Calculated properties

C8H2CrN2O5 in C2/c | r2SCAN+rVV10 | atomic volume: 13.4 Å³ per atom
Sc4RuAg in P4/mmm, V(Sc)^{×} (next to 4 Ag and 9 Sc), cell size N_atoms = 24 | HISS | D(E) averaged from about 0.4 eV below to about 0.4 eV above EF: 0.542 states/eV per atom
beta-In2S3, Fe(In), 16h site at (0, 0.02, 0.67) | r2SCAN with HSE06 band edges | (+2/+3) thermodynamic transition level above the valence band edge: 0.07 eV | (+2/+3) thermodynamic transition level below the conduction band edge: 1.80 eV | (+1/+2) thermodynamic transition level above the valence band edge: 0.08 eV | (+1/+2) thermodynamic transition level below the conduction band edge: 1.79 eV | (0/+1) thermodynamic transition level above the valence band edge: 0.49 eV | (0/+1) thermodynamic transition level below the conduction band edge: 1.37 eV
Hf2Pd2InBi in I-42d | DFT (r2SCAN) | VB1–VB2 splitting: 0.00 eV
SrNiSn3 in I4mm, dilute-limit Mn incorporation | DFT (r2SCAN) (remark: it replaces Ni) | E_sol at the solubility limit: 0.62 eV | solute-induced volume change: 14.2 Å³ per solute atom | μ_solute: 3.7 μB
Ba5B4O10F2 in C2/c | DFT (r2SCAN) | me* (DOS): 1.0 m₀ | conduction band effective density of states Nc at 300 K: 2.7e+19 cm⁻³ | energy offset of the second conduction band from the first: 0.23 eV | effective mass (holes): 6.8 m₀ | density-of-states mass md* for holes: 5.8 m₀ | valence band effective density of states Nv at 300 K: 3.5e+20 cm⁻³
Li2CaHfCl8 in P-1 | r2SCAN+rVV10 shifted to the HSE06 gap | n (λ = 589 nm, E at 43° to b): 1.74 | n(589 nm) at 21° from c: 1.78 | refractive index for 589 nm light polarised at an angle of 36° to the a-axis: 1.80
Rh2MnPb in Fm-3m | DFT (r2SCAN) | electron occupation of the 4d subshell per rhodium atom: 8.5 | EF-referenced center of mass of the occupied Rh 4d partial DOS: -2.71 eV | electron occupation of the 3d subshell per manganese atom: 5.5 | EF-referenced center of mass of the occupied Mn 3d partial DOS: -3.16 eV | electron occupation of the 6s subshell per lead atom: 1.5 | EF-referenced center of mass of the occupied Pb 6s partial DOS: -10.08 eV
CaBi4O9 in P2/c, p-type carriers | HSE06 + SOC | Seebeck coefficient (1e+18 cm⁻³ doping, 900 K): 775 uV/K | Seebeck coefficient (1e+19 cm⁻³ doping, 900 K): 577 uV/K | Seebeck coefficient (1e+20 cm⁻³ doping, 900 K): 379 uV/K | Seebeck coefficient (1e+21 cm⁻³ doping, 900 K): 185 uV/K
Ni(111)/Sb2O3(100) interface | r2SCAN+rVV10 (remark: this method failed a lab check: a work of adhesion's change between two substrates) | W_sep: 0.780 J/m2 | work of adhesion (lesser of the work of separation and twice the metal surface energy): 0.779 J/m2 | Young contact angle θY: 133 deg
MnFeGa2 in R-3m | DFT (r2SCAN) | E_f: -0.15 eV per atom
Ti3Al0.25Ge0.75C2 in P63/mmc, randomly mixed alloy | DFT (r2SCAN) | E_f: -0.94 eV per atom